lead zirconate (Pnma, orthorhombic) was studied in r2SCAN, where its energy spacing of the two uppermost valence bands equals 0.00 eV.
Within SevenNet-0 (machine-learned potential), RbOsF₆ (R3̄, rhombohedral) (in the KOsF₆ lattice) (remark: without LO-TO splitting) is found to have a maximum zone-center phonon frequency (no LO-TO splitting) of 609 cm-1.
The (001) surface of Ta4InSe4S4 (F-43m) (5.2 Å film) was studied in r2SCAN, where its specific surface energy equals 0.42 J/m2.
Y₂Bi₄S₉ (P3̄c1, trigonal) was studied in r2SCAN+rVV10, where its vibrational Helmholtz energy A_vib at 50 K equals 29 meV per atom, its vibrational Helmholtz energy A_vib at 100 K equals 24 meV per atom, its vibrational Helmholtz energy A_vib at 200 K equals 1 meV per atom, its vibrational Helmholtz energy A_vib at 298 K equals -31 meV per atom, its vibrational Helmholtz energy A_vib at 600 K equals -175 meV per atom and its vibrational Helmholtz energy A_vib at 1000 K equals -426 meV per atom.
Ca₂Mg(BO₃)₂ (R3̄m, rhombohedral) was studied in r2SCAN, where its closest B–O contact distance equals 1.37 angstrom, its closest Mg–O contact distance equals 2.04 angstrom and its closest Ca–O contact distance equals 2.54 angstrom.
Within r2SCAN, V₆Mo₅Si (Immm, orthorhombic) is found to have a (ρλ)_max (worst transport axis) of 15.2 ×10⁻¹⁶ Ω m².
LaPdSn₃ (Cmmm, orthorhombic) was studied in r2SCAN, where its ε2^inter(0.5 eV) equals 31, its ε2^inter(0.75 eV) equals 28, its ε2^inter(1 eV) equals 31, its ε2^inter(1.25 eV) equals 29, its ε2^inter(1.5 eV) equals 26 and its ε2^inter(2 eV) equals 20.
platinum tetrafluoride (I4₁md, tetragonal) (+1.5% [110] uniaxial strain, lateral dimensions fixed) was studied in BLYP, where its E_strained − E_unstrained equals 0.666 meV per atom and its uniaxial stress σ (positive in tension) equals 1.091 GPa.
Within mTASK, C₈H₆N₂O₂S₄ (P1̄, triclinic) is found to have a calculated lowest direct bandgap of 1.948 eV.
Sc₂GeS (I4₁/amd, tetragonal) was studied in r2SCAN, where its volume equals 19.4 Å³/atom.
Within r2SCAN + SOC, electrons in D023 HfAl3 (I4/mmm) (remark: The undoped crystal's own electrons and holes change the coefficient by 10 μV/K or more up to 10²¹ per cm³ at 300 K, up to 10²¹ at 600 K and up to 10²¹ at 900 K, and the second set's often at heavier doping and lower temperature too. Those values, of which some even have their sign reversed, hang on the overlap, and on giving electrons and holes the same relaxation time) is found to have an absolute Seebeck coefficient S(T = 600 K) at doping level N = 1e+20 cm⁻³ of 0 uV/K.
Within r2SCAN, LaCd₉Zn₂ (I4₁/amd, tetragonal) is found to have an E_form of -0.17 eV per atom.
Ru₄Si₃ (Pnma, orthorhombic) was studied in r2SCAN, where its calculated energy gap equals 0.00 eV.
Within HSE06, SrHg₄F₁₂ (Im3̄, cubic) is found to have a highest Hg on-site moment magnitude within atom-centered spheres of 0.18 Bohr magnetons and a highest F on-site moment magnitude within atom-centered spheres of 0.12 Bohr magnetons.
LiCrGe₂O₆ (P2₁/c, monoclinic) was studied in r2SCANh, where its second-order elastic constant C33 equals 182 GPa, its second-order elastic constant C44 equals 66.5 GPa and its second-order elastic constant C66 equals 76.0 GPa.
Within r2SCAN + SOC, holes in SnSbBS₄ (P2₁, monoclinic) is found to have an absolute Seebeck coefficient S(T = 600 K) at doping level N = 1e+18 cm⁻³ of 668 uV/K, an absolute Seebeck coefficient S(T = 600 K) at doping level N = 1e+19 cm⁻³ of 470 uV/K, an absolute Seebeck coefficient S(T = 600 K) at doping level N = 1e+20 cm⁻³ of 272 uV/K and an absolute Seebeck coefficient S(T = 600 K) at doping level N = 1e+21 cm⁻³ of 86 uV/K.